DFT results

Compound & Space group & Case & Theory & Remark & Result \\
\hline
SrSiO3 & Pm-3m & Eu on Sr's site & r2SCAN with HSE06 band edges & - & PL FWHM (300 K, hole capture, initial charge 0) 0.60 eV \\
LiHo3Ge2O8F2 & C2/c & Al on Ge's site & r2SCAN with HSE06 band edges & - & 300 K emission peak width (FWHM) for capture of a CBM electron by the 0 charge state 0.68 eV \\
C$_9$H$_6$CrO$_3$ & P2$_1$/m & Cl$_{\mathrm{O}}$ defect, Wyckoff position 4f (0.43, 0.06, 0.28) & r2SCAN+rVV10 with HSE06 band edges & - & 300 K emission peak width (FWHM) for capture of a CBM electron by the +1 charge state 0.61 eV \\
ferroelectric LiNbO3 & R3c & Ta on Li's site & HSE & - & PL FWHM (300 K, hole capture, initial charge +3) 0.59 eV \\
CaGa2O4 & P21/c & Ga on Ca's site, site 4e at 0.46 0.24 0.15 & r2SCAN with HSE06 band edges & further charges may be stable & PL FWHM (300 K, hole capture, initial charge -1) 0.68 eV \\
δ-GaSe & P6$_3$mc & I$_{\mathrm{Se}}$ defect, 2a site at (0, 0, 0.36) & r2SCAN+rVV10 with HSE06 band edges & - & PL FWHM (300 K, hole capture, initial charge 0) 0.46 eV \\
Al4CO4 & Cmc21 & O on C's site & r2SCAN with HSE06 band edges & - & PL FWHM (300 K, hole capture, initial charge +1) 0.86 eV \\
ReO3-type ScF$_3$ & - & Zn$_{\mathrm{Sc}}$ defect & r2SCAN with HSE06 band edges & - & 300 K emission peak width (FWHM) for capture of a CBM electron by the 0 charge state 0.88 eV \\
YCuW2O8 & P-1 & interstitial H & r2SCAN with HSE06 band edges & - & PL FWHM (300 K, hole capture, initial charge 0) 0.54 eV \\
ordered Mg$_{0.25}$Zn$_{0.75}$O & Pmn2$_1$ & O$_{\mathrm{i}}$ defect & r2SCAN with HSE06 band edges & - & 300 K emission peak width (FWHM) for capture of a CBM electron by the +1 charge state 0.64 eV \\
chalcopyrite AgAlSe$_2$ & - & F$_{\mathrm{Se}}$ defect & r2SCAN with HSE06 band edges & - & PL FWHM (300 K, hole capture, initial charge -1) 0.37 eV \\
Hf2Pd2AlSb & I-42d & Al vacancy & r2SCAN with HSE06 band edges & - & 300 K emission peak width (FWHM) for capture of a CBM electron by the +1 charge state 0.17 eV \\
BaGeTeO$_6$ & P$\bar{6}$c2 & Sb$_{\mathrm{Te}}$ defect & r2SCAN with HSE06 band edges & further charges may be stable & 300 K emission peak width (FWHM) for capture of a CBM electron by the 0 charge state 0.80 eV \\
BaBe2Si2O7 & Pmn21 & Si on Be's site & r2SCAN with HSE06 band edges & further charges may be stable & PL FWHM (300 K, hole capture, initial charge 0) 1.06 eV \\
K3Sm(PO4)2 & P21/m & O vacancy, site 2e at 0.94 0.25 0.9 & r2SCAN with HSE06 band edges & further charges may be stable; By its imaginary polar vibration the perfect crystal would distort at 0 K, and these numbers are for the undistorted form & 300 K emission peak width (FWHM) for capture of a CBM electron by the +1 charge state 0.93 eV \\
Bi$_2$PdZrO$_6$ & C2 & Mn$_{\mathrm{Zr}}$ defect & r2SCAN with HSE06 band edges & further charges may be stable; Its formation energy is below zero at every Fermi level, so either the crystal takes up this defect in bulk, or a competing phase that would limit it isn't listed & PL FWHM (300 K, hole capture, initial charge -1) 0.47 eV \\